DFT results

[HSE] InSi8P [R3m]: cell volume (hexagonal axes, Z = 3) = 633.0 Å³
[r²SCAN+rVV10] BaSnF6 [R-3m]: unit cell volume (hexagonal axes, 24 atoms) = 355.9 Å³, volume per atom = 14.83 Å³
[GGA-PBEsol] ZnSnAsSb [Cc]: unit cell volume = 446.0 Å³, number of atoms in the cell = 16
[HSE] Ti2O3 (titanium oxide) [C2/m] (remark: doubtful: it relaxed to a cell whose proportions differ from the given one's by over 8%): cell volume (Z = 2) = 107.3 Å³
[r²SCAN] Ta3Pt [Pm-3n]: cell volume = 138.1 Å³, number of atoms in the cell = 8, volume per atom = 17.26 Å³
[EAM (force field)] Pd-Ni-Au compound PdNiAu6 [I4/mmm]: unit cell volume (16 atoms) = 256.2 Å³
[PET-OMat-S (machine-learned potential)] SnGe3 (tin germanide) [P-4m2]: unit cell volume = 108.0 Å³, number of formula units Z = 1
[HSE] Sc2In2AlGa2N7 [Cm]: unit-cell volume (28 atoms) = 302.5 Å³, volume per atom = 10.81 Å³